Simulation summary

DFT-r2SCAN predicts that hexagonal NbRhSb (P6_3mc) has a density ρ of 9.00 g/cm^3, an E_coh of 5.26 eV per atom and a N(E_F) of 0.44 per eV per atom.
DFT-r2SCAN gives cubic ordered Hg0.75Cd0.25Te (P-43m) a density ρ of 7.17 g/cm^3, an E_hull (compound itself excluded from the hull) of 3 meV atom⁻¹, an E_coh of 1.73 eV per atom and a N(E_F) of 0.002 per eV per atom.
DFT-r2SCAN predicts that monoclinic AgGaB4S8 (C2) has a density ρ of 3.49 g/cm^3 and an E_coh of 4.28 eV per atom.
DFT-r2SCAN predicts that YCuSi (P63/mmc) has a density ρ of 5.37 g/cm^3, an E_hull (compound itself excluded from the hull) of -66 meV atom⁻¹, an E_coh of 4.96 eV per atom and a N(E_F) of 0.41 per eV per atom.
r²SCAN+D4 predicts that C8N4S6 (P-1) has a density ρ of 1.82 g/cm^3 and an E_hull (compound itself excluded from the hull) of 423 meV atom⁻¹.
r²SCAN+rVV10 predicts that monoclinic NaAgS (C2/m) has a density ρ of 4.38 g/cm^3, an E_hull (compound itself excluded from the hull) of 74 meV atom⁻¹ and an E_coh of 3.11 eV per atom.
r²SCAN+rVV10 gives orthorhombic CsPdGaSe3 (Cmcm) a density ρ of 4.63 g/cm^3 and an E_coh of 3.51 eV per atom.
r²SCAN+rVV10 predicts that Si(NH3)H4 (Cm) has a density ρ of 0.80 g/cm^3, an E_hull (compound itself excluded from the hull) of 129 meV atom⁻¹ and an E_coh of 3.02 eV per atom.
r²SCAN+rVV10 predicts that trigonal strontium dihydroxide (P-3m1) has a density ρ of 3.25 g/cm^3, an E_hull (compound itself excluded from the hull) of 23 meV atom⁻¹ and an E_coh of 4.45 eV per atom.
DFT-r2SCAN gives δ-zirconium(II) hydride a density ρ of 5.61 g/cm^3, an E_hull (compound itself excluded from the hull) of 10 meV atom⁻¹ and a N(E_F) of 0.51 per eV per atom. Experiment gives ZrH2 (fct, I4/mmm) a density of 5.61 g/cm³.
DFT-r2SCAN predicts that orthorhombic ordered KNa0.5Li0.5O (Ibam) has a density ρ of 2.66 g/cm^3, an E_hull (compound itself excluded from the hull) of 32 meV atom⁻¹ and an E_coh of 3.06 eV per atom.
r²SCAN+rVV10 gives orthorhombic MgTeO4 (Cmmm) a density ρ of 5.43 g/cm^3, an E_hull (compound itself excluded from the hull) of 23 meV atom⁻¹ and an E_coh of 4.44 eV per atom.
DFT-PBEsol gives rock-salt strontium monosulfide (+2.4% biaxial strain in the (001) plane) a density ρ of 3.591 g/cm^3, a mean nearest-neighbour distance of 2.963 angstrom, a distance from sulfur to the closest atom in its first coordination shell of 2.963 angstrom, a maximum first-shell S–neighbour separation r_max of 3.056 angstrom and a perpendicular strain ε_⊥ along the (001) normal of -0.709 %. Experimentally, unstrained SrS (NaCl type, Fm-3m) has a density of 3.7 g/cm³.
r²SCAN+rVV10 predicts that monoclinic Rb2K2Al3F13 (P2/m) has a density ρ of 3.42 g/cm^3 and an E_coh of 4.94 eV per atom.
r²SCAN+rVV10 predicts that cubic dicesium oxide (Fm-3m) has a density ρ of 5.20 g/cm^3 and an E_coh of 2.60 eV per atom. Experimentally, Cs2O (R-3m) has a cohesive energy of 2.47 eV per atom (atomization enthalpy at 298 K, from measured heats, thermochemical cycle). Experimentally, Cs2O (hexagonal, R-3m) has a density of 4.65 g/cm³ (298 K).
DFT-r2SCAN predicts that tetragonal Li2CuAuTe2 (P-4m2) has a density ρ of 6.66 g/cm^3, an E_hull (compound itself excluded from the hull) of 180 meV atom⁻¹ and an E_coh of 2.96 eV per atom.